[r2SCAN+rVV10] Fm-3m NaI(100) on F-43m TmNiSb(100): work of separation = 0.946 J/m², shortest distance across = 2.77 Å, interface dipole = -1.34 eV
[r2SCAN+rVV10] P21/m TiS3(10-1) on P42/mnm SnO2(110): work of separation = 0.486 J/m², shortest distance across = 2.34 Å, interface dipole = -0.342 eV
[r2SCAN+rVV10] Pm-3m RuAl(111) on I41/a BaMoO4(101) (remark: this method failed a lab check: work of separation): work of separation = 0.943 J/m²
[r2SCAN+rVV10] hexagonal BaAgP(101̄0)/cubic InP(110) interface: work of separation = 0.73 J/m², shortest distance across = 2.31 Å, interface dipole = -0.69 eV
[r2SCAN+rVV10] F-43m ZnTe(110) on Fd-3m La2Zr2O7(110): work of separation = 0.47 J/m², shortest distance across = 1.92 Å, interface dipole = 1.32 eV
[r2SCAN+rVV10] hexagonal Zr(0001)/orthorhombic LaYO₃(100) interface (remark: this method failed a lab check: work of separation): work of separation = 2.00 J/m²
[r2SCAN+rVV10] WC-type MoP(0001)/orthorhombic KCuO₂(110) interface (remark: this method failed a lab check: work of separation): work of separation = 3.81 J/m²
[r2SCAN+rVV10] orthorhombic Sr₂Nb₂O₇(010)/tetragonal SnF₄(001) interface: work of separation = 0.19 J/m², shortest distance across = 2.63 Å, interface dipole = 0.00 eV
[r2SCAN+rVV10] CsCl-type ThTe(110)/rhombohedral Bi₄Se₃(0001) interface: work of separation = 1.50 J/m², shortest distance across = 2.86 Å, contact potential = -2.37 eV
[r2SCAN+rVV10] R-3m RbLaO2(10-14) on P63/mmc WS2(0001), fit 2: work of separation = 0.395 J/m², shortest distance across = 3.29 Å, interface dipole = -0.786 eV
[r2SCAN+rVV10] monoclinic Ni₃Sn₄(001)/rock-salt NdTe(100) interface: work of separation = 1.36 J/m², shortest distance across = 2.56 Å, contact potential = 1.42 eV
[r2SCAN+rVV10] cubic Y₂O₃(110)/cubic AlP(110) interface: work of separation = 2.12 J/m², shortest distance across = 1.78 Å, interface dipole = -2.96 eV
[r2SCAN+rVV10] hexagonal LiO(101̄0)/orthorhombic Cu₂CdGeS₄(010) interface: work of separation = 0.224 J/m², shortest distance across = 2.46 Å, interface dipole = -0.278 eV
[r2SCAN+rVV10] Rh(001) bonded to SrHfO₃(001) (remark: this method failed a lab check: a work of adhesion's change between two substrates): work of separation = 1.75 J/m², work of adhesion (at most twice the metal's surface energy) = 1.75 J/m², contact angle = 116 degrees
[r2SCAN+rVV10] cubic GeTe(111)/InSe(0001) (P6₃/mmc) interface: work of separation = 0.34 J/m², shortest distance across = 3.32 Å, interface dipole = -0.07 eV
[r2SCAN+rVV10] bcc Mo(110)/orthorhombic CaZrO₃(100) interface (remark: this method failed a lab check: work of separation): work of separation = 2.07 J/m²
[r2SCAN+rVV10] hexagonal CuScO₂(101̄0)/rhombohedral AgScO₂(0001) interface: work of separation = 0.910 J/m², shortest distance across = 2.15 Å, interface dipole = -0.331 eV
[r2SCAN+rVV10] cubic NaCl(100)/tetragonal ZrO₂(100) interface, fit 2: work of separation = 0.630 J/m², shortest distance across = 2.21 Å, interface dipole = -0.183 eV
[r2SCAN+rVV10] P63/mmc NbSe2(0001) on P-3m1 Ge2Sb2Te5(0001) (remark: this method failed a lab check: work of separation): work of separation = 0.327 J/m²
[r2SCAN+rVV10] trigonal MgAl₂C₂(0001)/CaFe2O4-type SrY₂O₄(100) interface: work of separation = 1.02 J/m², shortest distance across = 1.83 Å, interface dipole = 1.68 eV
[r2SCAN+rVV10] R-3c GaF3(11-20) on R-3c TeO3(11-20): work of separation = 2.28 J/m², shortest distance across = 1.86 Å, interface dipole = 0.208 eV
[r2SCAN+rVV10] I-42d ZnGeP2(110) on I-42d CuInS2(110): work of separation = 1.62 J/m², shortest distance across = 2.24 Å, interface dipole = 0.121 eV
[r2SCAN+rVV10] C15 PrMg₂(100)/tetragonal BaO₂(001) interface (remark: this method failed a lab check: work of separation): work of separation = 5.38 J/m²
[r2SCAN+rVV10] SiC(110) (F4̄3m)/tetragonal BaSe₃(100) interface, fit 2: work of separation = 1.27 J/m², shortest distance across = 2.00 Å, interface dipole = 0.0639 eV
[r2SCAN+rVV10] cubic ThN(100)/HfO₂(010) (Pbca) interface (remark: this method failed a lab check: work of separation): work of separation = 2.59 J/m²
[r2SCAN+rVV10] tetragonal Sr₂TiO₄(001)/tetragonal CaHI(001) interface: work of separation = 0.299 J/m², shortest distance across = 3.51 Å, interface dipole = 0.0726 eV
[r2SCAN+rVV10] Sn(100) bonded to SnO₂(100) (remark: this method failed a lab check: a work of adhesion's change between two substrates): work of separation = 0.790 J/m², work of adhesion (at most twice the metal's surface energy) = 0.786 J/m², contact angle = 71.1 degrees
[r2SCAN+rVV10] F-43m InSb(110) on Fm-3m Mg2Sn(110): work of separation = 1.18 J/m², shortest distance across = 2.87 Å, interface dipole = 0.263 eV
[r2SCAN+rVV10] Ti(0001) on LiF(001) (rock salt structure) (remark: this method failed a lab check: a work of adhesion's change between two substrates): work of separation = 0.47 J/m², work of adhesion (at most twice the metal's surface energy) = 0.47 J/m², contact angle = 143 degrees
[r2SCAN+rVV10] monoclinic ZrS₃(001)/orthorhombic CaMnO₃(100) interface: work of separation = 0.40 J/m², shortest distance across = 3.11 Å, interface dipole = -0.32 eV
[r2SCAN+rVV10] cubic CsF(100)/cubic PbS(100) interface: work of separation = 0.400 J/m², shortest distance across = 3.01 Å, interface dipole = -1.55 eV
[r2SCAN+rVV10] Pm-3m PrHg(110) on Im-3m Ta(110): work of separation = 2.82 J/m², shortest distance across = 2.93 Å, contact potential = -1.61 eV